1. La3Fe2O10 (space group C2/m): r²SCAN+U elastic stiffness C46 -4.7 GPa
2. Bi₂Y₄SbAs (space group P2/m): r²SCAN+rVV10 elastic stiffness C46 18.9 GPa
3. Au₄Ag₂Ca (space group I4/mmm): r2SCAN elastic stiffness C11 136 GPa, elastic stiffness C12 88.4 GPa, elastic stiffness C13 75.0 GPa, elastic stiffness C33 170 GPa, elastic stiffness C44 15.8 GPa, elastic stiffness C66 36.1 GPa
4. ZnTeO₄ (space group P2/c): r2SCAN elastic stiffness C44 77.7 GPa, elastic stiffness C55 59.5 GPa, elastic stiffness C66 68.8 GPa, elastic stiffness C15 31.3 GPa, elastic stiffness C25 24.4 GPa, elastic stiffness C35 28.6 GPa
5. Hf₂N₂Se (space group P6₃/mmc): r2SCAN elastic stiffness C11 282 GPa, elastic stiffness C12 149 GPa, elastic stiffness C13 97.3 GPa, elastic stiffness C33 277 GPa, elastic stiffness C44 80.6 GPa
6. alpha-Ho₂Si₂O₇: r2SCAN elastic stiffness C24 -5.2 GPa, elastic stiffness C25 8.2 GPa, elastic stiffness C26 2.5 GPa, elastic stiffness C34 -3.3 GPa, elastic stiffness C35 13.3 GPa, elastic stiffness C36 1.4 GPa
7. La5CO4 (space group I4/m): r2SCAN elastic stiffness C16 14.7 GPa
8. LaPN₂ (space group C2/c): r2SCAN elastic stiffness C46 -8.9 GPa
9. Pd₅Fe₂ (space group C2/c): r2SCAN elastic stiffness C46 -16.5 GPa
10. Li5NBr2 (space group Immm): r2SCAN elastic stiffness C44 14.5 GPa, elastic stiffness C55 11.3 GPa, elastic stiffness C66 24.6 GPa
11. Sc₂BaAs₂O (space group P4/mmm): r2SCAN elastic stiffness C11 184 GPa, elastic stiffness C12 55.2 GPa, elastic stiffness C13 26.7 GPa, elastic stiffness C33 75.9 GPa, elastic stiffness C44 26.4 GPa, elastic stiffness C66 75.8 GPa
12. Ba₄P₃ (space group Pbam): r²SCAN+rVV10 elastic stiffness C11 59.7 GPa, elastic stiffness C12 22.0 GPa, elastic stiffness C13 25.0 GPa, elastic stiffness C22 45.0 GPa, elastic stiffness C23 25.5 GPa, elastic stiffness C33 68.3 GPa